SOGGA run on Co₄Ba₄SiGe₃ (I4mm, No. 107) (remark: doubtful: it includes the strain energy of another functional's geometry) finished: heat of formation = -0.4 eV atom⁻¹
SevenNet-l3i5 (machine-learned potential) run on AuLaO₃ (Ama2, No. 40) finished: heat of formation = -1.9 eV atom⁻¹
PET-OMat-S (machine-learned potential) run on CuAg₉ (P4/mmm, No. 123) finished: heat of formation = 0.0 eV atom⁻¹
r2SCAN run on AlCuMg₂ (Amm2, No. 38) finished: heat of formation = 0.0 eV atom⁻¹
r2SCAN run on Hf2GeSi (Pmma) finished: heat of formation = -0.8 eV atom⁻¹
r2SCAN run on PaSr₂Tl₃O₆ (C2/m, No. 12) finished: heat of formation = -2.4 eV atom⁻¹
SevenNet-0+D3(BJ) (machine-learned potential) run on Nb₅Ta₇Li₄O₃₂ (P1, No. 1) finished: heat of formation = -2.7 eV atom⁻¹
r2SCAN+rVV10 run on Ba₄PBr₂Cl (P2/m, No. 10) finished: heat of formation = -2.0 eV atom⁻¹